hexagonal RuAl5Cu (No. 187) by SevenNet-0 (machine-learned potential) -> unit cell volume 211.2 Å³, number of formula units Z 2, volume per atom 15.08 Å³
tetragonal FePdBe2 (No. 139) by r2SCAN meta-GGA -> unit cell volume (Z = 2) 84.72 Å³
orthorhombic W2IrRu (No. 65) by DFT (PBEsol) -> unit cell volume (8 atoms) 117.3 Å³
TaNbAsBi (Pc) by r2SCAN meta-GGA -> unit cell volume 162.1 Å³, number of atoms in the cell 8
hexagonal HfRhSn (No. 189) by SevenNet-0 (machine-learned potential) -> unit cell volume 173.0 Å³, number of atoms in the cell 9
wurtzite indium phosphide (No. 186) by MACE-MPA-0 (machine-learned potential) -> unit cell volume 106.7 Å³, number of atoms in the cell 4
CuPtAsSe2 (P2/c) by r2SCAN+rVV10 -> unit cell volume 212.5 Å³, number of atoms in the cell 10
calcite-type cobalt carbonate by revPBE -> unit cell volume (hexagonal axes) 296.7 Å³, number of formula units Z 6
TaCo2B2 (C2/m) by r2SCAN meta-GGA -> unit cell volume (Z = 4) 194.0 Å³
trigonal K3TlCo2F9 (No. 164) by r2SCAN+U -> unit cell volume 232.2 Å³, number of atoms in the cell 15
TiVW2 (F-43m) by PET-OMAD-S (machine-learned potential) -> unit cell volume 240.0 Å³, number of formula units Z 4, volume per atom 15.00 Å³
trigonal TiSi2C3 (No. 156) by PET-OMAD-S (machine-learned potential) -> unit cell volume (Z = 2) 134.2 Å³
trigonal TlSrScBr6 (No. 163) by r2SCAN+rVV10 -> unit cell volume (18 atoms) 637.6 Å³
rhombohedral ScAlSe3 (No. 160) by r2SCAN+rVV10 -> unit cell volume (hexagonal axes) 364.6 Å³, number of atoms in the cell 15
ScGd (Pm-3m) by SevenNet-0 (machine-learned potential) (remark: not the ground state) -> unit cell volume 56.94 Å³, number of atoms in the cell 2
tetragonal Ni6InTe2 (No. 107) by r2SCAN meta-GGA -> unit cell volume (18 atoms) 272.3 Å³
TaC (F-43m) by SCAN -> unit cell volume 110.1 Å³, number of atoms in the cell 8
monoclinic TiCu5Au4 (No. 12) by DFT (PBEsol) -> unit cell volume 284.7 Å³, number of formula units Z 2, volume per atom 14.24 Å³
Bi2TeS2 (R3m) by r2SCAN meta-GGA -> unit cell volume (hexagonal axes) 449.1 Å³, number of formula units Z 3
orthorhombic bismuth nickelate (No. 74) by SevenNet-l3i5 (machine-learned potential) (remark: doubtful: it relaxed to a cell whose proportions differ from the given one's by over 8%) -> unit cell volume (Z = 4) 243.5 Å³, volume per atom 12.18 Å³
trigonal Hg5ZnSe5Te (No. 143) by PET-OMat-S (machine-learned potential) -> unit cell volume 365.4 Å³, number of atoms in the cell 12, volume per atom 30.45 Å³
trigonal MgCd2HgS4 (No. 156) by DFT (PBEsol) -> unit cell volume 195.4 Å³, number of formula units Z 1
La3Zn4Si2 (P-62m) by HSEsol+SOC -> unit cell volume 193.5 Å³, number of formula units Z 1
AlGa3TeSeS2 (P1) by r2SCAN+D3(BJ) -> unit cell volume 195.7 Å³, number of formula units Z 1